Calculated properties

Task: estimate the PET-MAD-S 1.6 (machine-learned potential) result for Nb2WMo2 in C2/m, monoclinic.
Answer: volume of the unit cell (Z = 2) 166.7 Å³

Task: estimate the PBE+D3(BJ) result for Mo3WSe8 in Imm2, orthorhombic.
Answer: volume of the unit cell 474.5 Å³, number of formula units Z 2 and volume per atom 19.77 Å³

Task: estimate the rev-vdW-DF2 result for Y3S2 in R-3m, rhombohedral.
Answer: volume of the unit cell (hexagonal axes, 15 atoms) 355.7 Å³

Task: estimate the MACE-MPA-0 (machine-learned potential) result for CoCuAl2 in P4/mmm, tetragonal.
Answer: volume of the unit cell 49.09 Å³ and number of atoms in the cell 4

Q: What does PET-OMat-S (machine-learned potential) give for Sr2CoWS6 in Fm-3m, cubic?
A: The volume of the unit cell is 840.3 Å³ and the number of atoms in the cell is 40.

Task: estimate the MACE-MPA-0 (machine-learned potential) result for Li4SiO4 in Cmcm, orthorhombic.
Answer: volume of the unit cell (Z = 4) 340.9 Å³

Q: What does DFT-PBE give for ThCr2Si2-type BaNi2As2?
A: The volume of the unit cell (Z = 2) is 203.6 Å³.

Task: estimate the DFT-PBEsol result for BaNiOSe in Cmcm, orthorhombic.
Answer: volume of the unit cell 309.1 Å³ and number of atoms in the cell 16

Q: What does hybrid DFT (HSE06) give for Ra2ZrO4 in P2_1/c, monoclinic?
A: The volume of the unit cell (Z = 4) is 580.4 Å³.

Task: estimate the hybrid DFT (HSE06) result for LiScRhAs in F-43m, cubic.
Answer: volume of the unit cell 232.7 Å³, number of atoms in the cell 16 and volume per atom 14.55 Å³

Q: What does DFT (r2SCAN) give for La3LuCo4Sn2 in Amm2, orthorhombic (remark: doubtful: it relaxed to a cell whose proportions differ from the given one's by over 8%)?
A: The volume of the unit cell (Z = 2) is 446.5 Å³.

Task: estimate the DFT (r2SCAN) result for V8Tc in I4/mmm.
Answer: volume of the unit cell 239.4 Å³ and number of formula units Z 2

Task: estimate the DFT-PBE result for ZrIr in Cmcm.
Answer: volume of the unit cell 296.2 Å³, number of atoms in the cell 16 and volume per atom 18.51 Å³

Task: estimate the rev-vdW-DF2 result for Hf2Zr2SSe7 in P3m1, trigonal.
Answer: volume of the unit cell 295.9 Å³ and number of formula units Z 1

Task: estimate the optB86b-vdW result for Be2C in Fm-3m, cubic.
Answer: volume of the unit cell (12 atoms) 80.88 Å³ and volume per atom 6.740 Å³

Task: estimate the hybrid DFT (HSE06) result for CaMgZnP2 in P3m1.
Answer: volume of the unit cell 101.8 Å³, number of atoms in the cell 5 and volume per atom 20.35 Å³

Task: estimate the DFT-PBEsol result for MgAg2SnTe3Se in Ama2, orthorhombic.
Answer: volume of the unit cell 995.8 Å³ and number of atoms in the cell 32

Q: What does BEEF-vdW give for Li in Im-3m, cubic?
A: The volume of the unit cell is 39.36 Å³, the number of atoms in the cell is 2 and the volume per atom is 19.68 Å³.

Task: estimate the DFT (r2SCAN) result for PbCu2O4 in I4_1/a, tetragonal.
Answer: volume of the unit cell 334.0 Å³ and number of atoms in the cell 28

Task: estimate the DFT (LDA) result for ZnZrO3 in R3c.
Answer: volume of the unit cell (hexagonal axes, 30 atoms) 339.1 Å³

Task: estimate the r2SCAN+rVV10 result for FeScSe3 in C2/m, monoclinic.
Answer: volume of the unit cell 485.8 Å³, number of formula units Z 4 and volume per atom 24.29 Å³

Task: estimate the DFT (r2SCAN) result for Ba4SrTiNb2O12 in R-3m, rhombohedral.
Answer: volume of the unit cell (hexagonal axes) 895.2 Å³ and number of formula units Z 3

Task: estimate the revPBE result for Co2Au2In3Al3 in Pm, monoclinic.
Answer: volume of the unit cell (10 atoms) 186.5 Å³

Task: estimate the DFT (r2SCAN) result for Mg5PtV12O36 in C2/m, monoclinic.
Answer: volume of the unit cell (108 atoms) 1196 Å³ and volume per atom 11.07 Å³